Simulation summary

At the r2SCAN level, TiVSi2As2 in P4mm shows an elastic constant C11 of 282 GPa, an elastic constant C12 of 95.0 GPa, an elastic constant C13 of 63.7 GPa, an elastic constant C33 of 307 GPa, an elastic constant C44 of 99.8 GPa and an elastic constant C66 of 150 GPa.
At the r2SCAN level, WO2(TeO3) in Cc shows an elastic constant C44 of 46.5 GPa, an elastic constant C55 of 38.1 GPa, an elastic constant C66 of 23.6 GPa, an elastic constant C15 of -1.3 GPa, an elastic constant C25 of -10.3 GPa and an elastic constant C35 of -11.2 GPa.
At the r²SCAN+rVV10 level, BaLaSb2Se6 in P21/c shows an elastic constant C11 of 47.8 GPa, an elastic constant C12 of 16.0 GPa, an elastic constant C13 of 30.8 GPa, an elastic constant C22 of 66.8 GPa, an elastic constant C23 of 34.4 GPa and an elastic constant C33 of 69.2 GPa.
At the r2SCAN level, Zr2ZnAl3 in R-3m shows an elastic constant C11 of 257 GPa, an elastic constant C12 of 50.8 GPa, an elastic constant C13 of 54.1 GPa, an elastic constant C33 of 258 GPa, an elastic constant C44 of 102 GPa and an elastic constant C14 of -6.7 GPa.
At the r2SCAN level, LiScO2 (lithium scandium oxide) in I41/amd shows an elastic constant C11 of 311 GPa, an elastic constant C12 of 124 GPa, an elastic constant C13 of 84.7 GPa, an elastic constant C33 of 123 GPa, an elastic constant C44 of 99.3 GPa and an elastic constant C66 of 120 GPa.
According to r²SCAN+U, CeAsO3 in P21/m has an elastic constant C11 of 205 GPa, an elastic constant C12 of 61.9 GPa, an elastic constant C13 of 74.6 GPa, an elastic constant C22 of 184 GPa, an elastic constant C23 of 61.3 GPa and an elastic constant C33 of 196 GPa.
At the r2SCAN level, Zr2N (zirconium nitride) in P42/mnm shows an elastic constant C11 of 228 GPa, an elastic constant C12 of 207 GPa, an elastic constant C13 of 102 GPa, an elastic constant C33 of 382 GPa, an elastic constant C44 of 127 GPa and an elastic constant C66 of 122 GPa.
According to r2SCAN, the La-Y-Sn compound LaYSn in I4/mmm has an elastic constant C11 of 85.5 GPa, an elastic constant C12 of 34.7 GPa, an elastic constant C13 of 31.1 GPa, an elastic constant C33 of 121 GPa, an elastic constant C44 of 26.1 GPa and an elastic constant C66 of 45.2 GPa.
At the r²SCAN+rVV10 level, GaSe2 in P-1 shows an elastic constant C24 of -6.6 GPa, an elastic constant C25 of 0.8 GPa, an elastic constant C26 of 0.1 GPa, an elastic constant C34 of -5.2 GPa, an elastic constant C35 of 6.8 GPa and an elastic constant C36 of -3.3 GPa.
At the r2SCAN level, the Ba-Ca-Au compound BaCa2Au3 in Cmmm shows an elastic constant C44 of 19.0 GPa, an elastic constant C55 of 20.4 GPa and an elastic constant C66 of 16.6 GPa.
According to r2SCAN, Sc3Te2Se in C2/m has an elastic constant C46 of 20.2 GPa.
According to r²SCAN+rVV10, C5H10CuO6 in P21 has an elastic constant C11 of 68.7 GPa, an elastic constant C12 of 20.4 GPa, an elastic constant C13 of 16.8 GPa, an elastic constant C22 of 32.4 GPa, an elastic constant C23 of 15.2 GPa and an elastic constant C33 of 46.5 GPa.
According to r2SCAN, Ag2TiF7 (silver titanium fluoride) in C2/c has an elastic constant C46 of -3.1 GPa.
According to r2SCAN, the Ta-Mn compound TaMn2 in P63/mmc has an elastic constant C11 of 266 GPa, an elastic constant C12 of 17.6 GPa, an elastic constant C13 of 51.8 GPa, an elastic constant C33 of 302 GPa and an elastic constant C44 of 108 GPa.
According to r2SCAN, Ba2Zn2P2O in C2/m has an elastic constant C46 of 5.5 GPa.
According to r2SCAN, ZnO (zinc oxide) in Pbca has an elastic constant C11 of 142 GPa, an elastic constant C12 of 109 GPa, an elastic constant C13 of 113 GPa, an elastic constant C22 of 187 GPa, an elastic constant C23 of 137 GPa and an elastic constant C33 of 228 GPa.
According to r²SCAN+U, TiVO4 in Cm has an elastic constant C11 of 201 GPa, an elastic constant C12 of 106 GPa, an elastic constant C13 of 155 GPa, an elastic constant C22 of 332 GPa, an elastic constant C23 of 122 GPa and an elastic constant C33 of 341 GPa.
At the r2SCAN level, Rh6In2N (rhodium indium nitride) in Fm-3m shows an elastic constant C11 of 304 GPa, an elastic constant C12 of 181 GPa and an elastic constant C44 of 110 GPa.
According to r²SCAN+rVV10, Y3Se4 (yttrium selenide) in C2/m has an elastic constant C11 of 82.0 GPa, an elastic constant C12 of 37.9 GPa, an elastic constant C13 of 30.8 GPa, an elastic constant C22 of 111 GPa, an elastic constant C23 of 19.4 GPa and an elastic constant C33 of 109 GPa.
At the r²SCAN+rVV10 level, Tm3Sb (thulium antimonide) in P42/n shows an elastic constant C11 of 108 GPa, an elastic constant C12 of 52.7 GPa, an elastic constant C13 of 37.1 GPa, an elastic constant C33 of 123 GPa, an elastic constant C44 of 32.0 GPa and an elastic constant C66 of 45.9 GPa.
According to r²SCAN+rVV10, (N2H5)4(P4O12) in P-1 has an elastic constant C11 of 50.3 GPa, an elastic constant C12 of 22.3 GPa, an elastic constant C13 of 13.7 GPa, an elastic constant C22 of 49.8 GPa, an elastic constant C23 of 20.5 GPa and an elastic constant C33 of 35.7 GPa.
At the r2SCAN level, Pd13Te2 in P-1 shows an elastic constant C44 of 45.6 GPa, an elastic constant C55 of 30.1 GPa, an elastic constant C66 of 55.5 GPa, an elastic constant C14 of 1.4 GPa, an elastic constant C15 of -5.0 GPa and an elastic constant C16 of 5.8 GPa.
At the r²SCAN+U+rVV10 level, FeTeCl7 in P1 shows an elastic constant C44 of 6.2 GPa, an elastic constant C55 of 6.1 GPa, an elastic constant C66 of 7.3 GPa, an elastic constant C14 of 0.3 GPa, an elastic constant C15 of -0.9 GPa and an elastic constant C16 of 0.6 GPa.
According to r²SCAN+rVV10, KBrCl in C2/m has an elastic constant C11 of 43.6 GPa, an elastic constant C12 of 4.0 GPa, an elastic constant C13 of 4.1 GPa, an elastic constant C22 of 26.3 GPa, an elastic constant C23 of 13.7 GPa and an elastic constant C33 of 23.3 GPa.
According to r2SCAN, CaSiTeO6 in P312 has an elastic constant C11 of 322 GPa, an elastic constant C12 of 127 GPa, an elastic constant C13 of 58.9 GPa, an elastic constant C33 of 147 GPa, an elastic constant C44 of 52.7 GPa and an elastic constant C15 of -19.2 GPa.
At the r2SCAN level, BaAgSF in P4/nmm shows an elastic constant C11 of 105 GPa, an elastic constant C12 of 31.9 GPa, an elastic constant C13 of 44.8 GPa, an elastic constant C33 of 73.4 GPa, an elastic constant C44 of 32.1 GPa and an elastic constant C66 of 21.0 GPa.
At the r2SCAN level, Au3SbS3 in R3c shows an elastic constant C11 of 44.7 GPa, an elastic constant C12 of 19.1 GPa, an elastic constant C13 of 27.7 GPa, an elastic constant C33 of 51.6 GPa, an elastic constant C44 of 19.5 GPa and an elastic constant C14 of 1.5 GPa.
According to r²SCAN+rVV10, C10H16CdN6NiO2 in C2/c has an elastic constant C11 of 27.8 GPa, an elastic constant C12 of 17.6 GPa, an elastic constant C13 of 20.3 GPa, an elastic constant C22 of 20.2 GPa, an elastic constant C23 of 14.1 GPa and an elastic constant C33 of 27.4 GPa.
According to r2SCAN, Li7Nb8O24 (lithium niobium oxide) in P1 has an elastic constant C45 of -0.9 GPa, an elastic constant C46 of 0.0 GPa and an elastic constant C56 of 0.9 GPa.
At the r2SCAN level, La4Al13 in C2/m shows an elastic constant C11 of 136 GPa, an elastic constant C12 of 38.4 GPa, an elastic constant C13 of 31.4 GPa, an elastic constant C22 of 134 GPa, an elastic constant C23 of 44.8 GPa and an elastic constant C33 of 103 GPa.
At the r2SCAN level, TaNbAs4 in Cm shows an elastic constant C46 of 17.0 GPa.
According to r²SCAN+rVV10, C12H10Li2N4O10 in P21/m has an elastic constant C44 of 31.1 GPa, an elastic constant C55 of 17.5 GPa, an elastic constant C66 of 12.3 GPa, an elastic constant C15 of -4.3 GPa, an elastic constant C25 of -10.8 GPa and an elastic constant C35 of -15.8 GPa.